DFT results

In₄PSb₃ (R3m, No. 160), -3% biaxial strain in the (0001) plane | PET-OMAD-S (machine-learned potential) | strain energy per atom 16.09 meV per atom | mean in-plane stress (negative in compression) -2.749 GPa
Sc3Ni3Si (C2/m) | r2SCAN | reflectance at 450 nm 50 % | reflectance at 550 nm 54 % | reflectance at 633 nm 57 % | reflectance at 650 nm 58 %
A15-type V₃Ge | B3LYP | V spin magnetic moment m_s 1.36 μB
KCuZnTe₂(1 0 2) (I4̄m2, No. 119) | r2SCAN | surface energy 0.23 J m-2
NbPtS₂TeSe (P1, No. 1), P1 order with 80% unlike pairs | rev-vdW-DF2 | V/N 21.6 Å³/atom
calcite-type CdCO₃, at 300 K | r2SCAN | median mean free path (MFP) of heat-conducting phonons 16 nm | median group velocity v_g of the heat carriers 2.3 km s⁻¹ | median τ of heat-carrying phonons 6.6 ps
SrCuSBr (P4/nmm, No. 129) | OFR2 | heat of formation -1.31 eV per atom
Mo(SO4)2 (P-1) | r²SCAN+U+rVV10 | energy above the hull (EAH) 31 meV per atom | density ρ 3.37 g/cc